formula  space group  theory  result  experiment
MgPd2As  No. 225  r2SCAN meta-GGA  mean atomic volume 15.6 Å^3/atom  -
VReCl6  No. 163  r2SCAN+U+rVV10  mass per unit volume 4.08 g/cc; energy relative to the most stable decomposition products 15 meV atom⁻¹  -
Cs2PdAs2  No. 63  DFT (PBE)  mass per unit volume 5.10 g/cc; energy relative to the most stable decomposition products 213 meV atom⁻¹; atomisation energy per atom 2.53 eV/atom; DOS at the Fermi level 1.06 per eV per atom  -
Hg3V2O8  No. 2  r2SCAN+rVV10  shear elastic modulus 22.9 GPa; E-modulus 61.7 GPa  -
TiCu  No. 51  DFT (PBE)  magnetic moment 0.00 μB/atom  -
lithium tantalate (LiTaO3)  No. 182  PET-OMAD-S (machine-learned potential)  Voigt–Reuss–Hill shear modulus 128.2 GPa; E_VRH 312.3 GPa; ν (Hill average) 0.218; vL (polycrystal) 6.653 km s⁻¹; S-wave velocity of the polycrystalline material 3.997 km s⁻¹; θD from elastic constants 615.9 K  LiTaO3 (R3c): Young's modulus 200 GPa (approximate value), longitudinal speed of sound 6.19 km/s, transverse speed of sound 3.6 km/s, Debye temperature 452 K (single crystal, diffraction); LiTaO3 (trigonal, R3c): shear modulus 92.02 GPa (298 K, Hill average of measured adiabatic single-crystal elastic constants), Poisson's ratio 0.207 (298 K, Hill average of measured adiabatic single-crystal elastic constants)
KRu2Ge2  No. 139  r2SCAN meta-GGA  mass per unit volume 6.35 g/cc; energy relative to the most stable decomposition products 97 meV atom⁻¹; atomisation energy per atom 4.37 eV/atom; DOS at the Fermi level 0.61 per eV per atom  -
KH4F5  No. 89  r2SCAN+rVV10  mass per unit volume 1.83 g/cc; energy relative to the most stable decomposition products 32 meV atom⁻¹; atomisation energy per atom 3.47 eV/atom  KH4F5 (scheelite type, I41/a): density 1.7 g/cm³ (single crystal, X-ray density, single-crystal X-ray diffraction)